Simulation summary

compound & space group & theory & result \\
\hline
SrGa2H2 & #164 & DFT (r2SCAN) & imaginary part of the interband dielectric function at 3 eV 16; imaginary part of the interband dielectric function at 5 eV 6.8 \\
Sr2Pd9Sn4 & #164 & DFT (r2SCAN) & imaginary part of the interband dielectric function at 3 eV 6.8; imaginary part of the interband dielectric function at 5 eV 4.9 \\
SrInGe & #194 & DFT (r2SCAN) & imaginary part of the interband dielectric function at 3 eV 16; imaginary part of the interband dielectric function at 5 eV 5.6 \\
ordered LaPt2Sb0.5As1.5 & #115 & DFT (r2SCAN) & imaginary part of the interband dielectric function at 0.5 eV 62; imaginary part of the interband dielectric function at 0.75 eV 50; imaginary part of the interband dielectric function at 1 eV 26; imaginary part of the interband dielectric function at 1.25 eV 17; imaginary part of the interband dielectric function at 1.5 eV 14; imaginary part of the interband dielectric function at 2 eV 16 \\
LaNi5In7 & #44 & DFT (r2SCAN) & imaginary part of the interband dielectric function at 3 eV 18; imaginary part of the interband dielectric function at 5 eV 9.2 \\
HfPd2Cu & #123 & DFT (r2SCAN) & imaginary part of the interband dielectric function at 0.5 eV 11; imaginary part of the interband dielectric function at 0.75 eV 18; imaginary part of the interband dielectric function at 1 eV 15; imaginary part of the interband dielectric function at 1.25 eV 19; imaginary part of the interband dielectric function at 1.5 eV 17; imaginary part of the interband dielectric function at 2 eV 18 \\
La2Ni4GaGe3 & #115 & DFT (r2SCAN) & imaginary part of the interband dielectric function at 3 eV 11; imaginary part of the interband dielectric function at 5 eV 8.5 \\
YCuGa2 & #63 & DFT (r2SCAN) & imaginary part of the interband dielectric function at 3 eV 15; imaginary part of the interband dielectric function at 5 eV 8.5 \\
Y4AgInO & Cmcm & DFT (r2SCAN) & imaginary part of the interband dielectric function at 0.5 eV 17; imaginary part of the interband dielectric function at 0.75 eV 37; imaginary part of the interband dielectric function at 1 eV 35; imaginary part of the interband dielectric function at 1.25 eV 32; imaginary part of the interband dielectric function at 1.5 eV 26; imaginary part of the interband dielectric function at 2 eV 17 \\
Sc3PdSn3 & C2/m & DFT (r2SCAN) & imaginary part of the interband dielectric function at 0.5 eV 66; imaginary part of the interband dielectric function at 0.75 eV 46; imaginary part of the interband dielectric function at 1 eV 21; imaginary part of the interband dielectric function at 1.25 eV 19; imaginary part of the interband dielectric function at 1.5 eV 19; imaginary part of the interband dielectric function at 2 eV 15 \\
Ba2Pd2Cu & #71 & DFT (r2SCAN) & imaginary part of the interband dielectric function at 0.5 eV 24; imaginary part of the interband dielectric function at 0.75 eV 27; imaginary part of the interband dielectric function at 1 eV 21; imaginary part of the interband dielectric function at 1.25 eV 14; imaginary part of the interband dielectric function at 1.5 eV 16; imaginary part of the interband dielectric function at 2 eV 10 \\
Ir2GeAs & #26 & DFT (r2SCAN) & imaginary part of the interband dielectric function at 3 eV 17; imaginary part of the interband dielectric function at 5 eV 12 \\
VFePdPt & #119 & DFT (r2SCAN) & imaginary part of the interband dielectric function at 0.5 eV 67; imaginary part of the interband dielectric function at 0.75 eV 37; imaginary part of the interband dielectric function at 1 eV 32; imaginary part of the interband dielectric function at 1.25 eV 38; imaginary part of the interband dielectric function at 1.5 eV 40; imaginary part of the interband dielectric function at 2 eV 31 \\
Y3Pd2Au & #123 & DFT (r2SCAN) & imaginary part of the interband dielectric function at 3 eV 4.5; imaginary part of the interband dielectric function at 5 eV 9.8 \\
MgAg3Au2 & #155 & DFT (r2SCAN) & imaginary part of the interband dielectric function at 3 eV 2.8; imaginary part of the interband dielectric function at 5 eV 4.1 \\
TiSnS4 & #12 & r²SCAN+rVV10 & imaginary part of the interband dielectric function at 3 eV 4.8; imaginary part of the interband dielectric function at 5 eV 5.9 \\
Y2Au3Al6 & #189 & DFT (r2SCAN) & imaginary part of the interband dielectric function at 0.5 eV 73; imaginary part of the interband dielectric function at 0.75 eV 46; imaginary part of the interband dielectric function at 1 eV 38; imaginary part of the interband dielectric function at 1.25 eV 23; imaginary part of the interband dielectric function at 1.5 eV 20; imaginary part of the interband dielectric function at 2 eV 15 \\
Ca4GaSi3 & #25 & DFT (r2SCAN) & imaginary part of the interband dielectric function at 0.5 eV 4.8; imaginary part of the interband dielectric function at 0.75 eV 5.1; imaginary part of the interband dielectric function at 1 eV 8.6; imaginary part of the interband dielectric function at 1.25 eV 11; imaginary part of the interband dielectric function at 1.5 eV 9.3; imaginary part of the interband dielectric function at 2 eV 12 \\
ordered NiSb0.5As0.5 & #57 & DFT (r2SCAN) & imaginary part of the interband dielectric function at 3 eV 8.6; imaginary part of the interband dielectric function at 5 eV 8.5 \\
Fe7SnN2 & P4/mmm & DFT (r2SCAN) & imaginary part of the interband dielectric function at 0.5 eV 58; imaginary part of the interband dielectric function at 0.75 eV 50; imaginary part of the interband dielectric function at 1 eV 45; imaginary part of the interband dielectric function at 1.25 eV 39; imaginary part of the interband dielectric function at 1.5 eV 28; imaginary part of the interband dielectric function at 2 eV 23 \\
Ag2Zn2Al3 & #14 & DFT (r2SCAN) & imaginary part of the interband dielectric function at 3 eV 10; imaginary part of the interband dielectric function at 5 eV 2.7 \\
SrLaY2Ru & #123 & DFT (r2SCAN) & imaginary part of the interband dielectric function at 0.5 eV 58; imaginary part of the interband dielectric function at 0.75 eV 38; imaginary part of the interband dielectric function at 1 eV 29; imaginary part of the interband dielectric function at 1.25 eV 22; imaginary part of the interband dielectric function at 1.5 eV 19; imaginary part of the interband dielectric function at 2 eV 12 \\
Ca2Pt3GaSi4 & #115 & DFT (r2SCAN) & imaginary part of the interband dielectric function at 0.5 eV 69; imaginary part of the interband dielectric function at 0.75 eV 37; imaginary part of the interband dielectric function at 1 eV 23; imaginary part of the interband dielectric function at 1.25 eV 19; imaginary part of the interband dielectric function at 1.5 eV 18; imaginary part of the interband dielectric function at 2 eV 11 \\
La2MgCo & P4/mmm & DFT (r2SCAN) & imaginary part of the interband dielectric function at 0.5 eV 41; imaginary part of the interband dielectric function at 0.75 eV 32; imaginary part of the interband dielectric function at 1 eV 29; imaginary part of the interband dielectric function at 1.25 eV 22; imaginary part of the interband dielectric function at 1.5 eV 20; imaginary part of the interband dielectric function at 2 eV 20 \\
Ba2MgNbO6 & #225 & DFT (r2SCAN) & imaginary part of the interband dielectric function at 3 eV 0.06; imaginary part of the interband dielectric function at 5 eV 5.5 \\
SrLa2Co & #166 & DFT (r2SCAN) & imaginary part of the interband dielectric function at 0.5 eV 55; imaginary part of the interband dielectric function at 0.75 eV 52; imaginary part of the interband dielectric function at 1 eV 38; imaginary part of the interband dielectric function at 1.25 eV 27; imaginary part of the interband dielectric function at 1.5 eV 18; imaginary part of the interband dielectric function at 2 eV 14 \\
RhIrIn2 & P4/mmm & DFT (r2SCAN) & imaginary part of the interband dielectric function at 0.5 eV 26; imaginary part of the interband dielectric function at 0.75 eV 28; imaginary part of the interband dielectric function at 1 eV 25; imaginary part of the interband dielectric function at 1.25 eV 20; imaginary part of the interband dielectric function at 1.5 eV 18; imaginary part of the interband dielectric function at 2 eV 16 \\
Pt12Si5 & #87 & DFT (r2SCAN) & imaginary part of the interband dielectric function at 0.5 eV 62; imaginary part of the interband dielectric function at 0.75 eV 34; imaginary part of the interband dielectric function at 1 eV 28; imaginary part of the interband dielectric function at 1.25 eV 28; imaginary part of the interband dielectric function at 1.5 eV 32; imaginary part of the interband dielectric function at 2 eV 22 \\
Zr4In2BN & #164 & DFT (r2SCAN) & imaginary part of the interband dielectric function at 3 eV 11; imaginary part of the interband dielectric function at 5 eV 11 \\
AgZn4Al & #15 & DFT (r2SCAN) & imaginary part of the interband dielectric function at 3 eV 13; imaginary part of the interband dielectric function at 5 eV 2.5 \\
La2W2Si2C & #12 & DFT (r2SCAN) & imaginary part of the interband dielectric function at 0.5 eV 33; imaginary part of the interband dielectric function at 0.75 eV 30; imaginary part of the interband dielectric function at 1 eV 25; imaginary part of the interband dielectric function at 1.25 eV 24; imaginary part of the interband dielectric function at 1.5 eV 22; imaginary part of the interband dielectric function at 2 eV 17 \\
As3P & #25 & DFT (r2SCAN) & imaginary part of the interband dielectric function at 0.5 eV 71; imaginary part of the interband dielectric function at 0.75 eV 48; imaginary part of the interband dielectric function at 1 eV 36; imaginary part of the interband dielectric function at 1.25 eV 30; imaginary part of the interband dielectric function at 1.5 eV 26; imaginary part of the interband dielectric function at 2 eV 22 \\